[r2SCAN] MoNb2Ni(1 1 0) slab in P4/mmm, t_film = 4.5 Å: vacuum work function = 4.27 eV
[SOGGA] Co5Ni2, (001)-cut slab, ~11 Å slab cut parallel to {210} of the cubic parent structure, with Ru occupying the outermost Co sites: vacuum work function = 4.29 eV
[r2SCAN] GaIrPdSnSr(0 0 1) slab in P4/nmm, top layer half a plane of Sr, then Sn: vacuum work function = 2.51 eV
[r2SCAN] AgBaZn(10-13) slab in P6_3/mmc: vacuum work function = 2.62 eV
[r2SCAN] Al8Fe4Ho(1 0 0) slab in I4/mmm, top layer Al, then Al and 4 Fe: vacuum work function = 4.36 eV
[r2SCAN] α-hafnium metal(0001) slab, top layer Hf, then Hf: vacuum work function = 4.46 eV; vs expt.: Hf (P63/mmc): work function 3.53 eV (thermal work function, thermionic)
[r2SCAN] Sr2AuAl7 in P4mm, (100) surface, ending in SrAuAl3 over SrAl4: vacuum work function = 3.79 eV
[r2SCAN] OSc4(0 1 0) slab in Cmce: vacuum work function = 3.49 eV
[MGGAC] Al3Hf3IrSi2(10-10) slab in P-62m, t_film = 11.3 Å: vacuum work function = 3.74 eV
[r2SCAN] Mo3O8Zn2(10-10) slab in P6_3mc: vacuum work function = 4.10 eV; vs expt.: Mo3O8Zn2 (P63mc): work function 4.6 eV (n-type, polycrystalline film, UPS)
[PBEsol] PtPd5 in P-6m2, (11-20) surface, 6.8 Å film: vacuum work function = 4.89 eV
[r2SCAN] Ag8Au, (110)-cut slab, ~12 Å thick ({100} of the parent cubic lattice): vacuum work function = 4.23 eV
[r2SCAN] C4OZr5(0001) slab in R-3m: vacuum work function = 4.02 eV
[r²SCAN+rVV10] PdSb2Sr(0 0 1) slab in Cmcm, top layer PdSb2Sr, then PdSb2Sr: vacuum work function = 4.01 eV
[r2SCAN] IrSi3U(0 0 1) slab in I4mm, top layer U, then Si: vacuum work function = 3.38 eV
[r2SCAN] HfCu2As2 in P-3m1, (01-13) surface: vacuum work function = 4.52 eV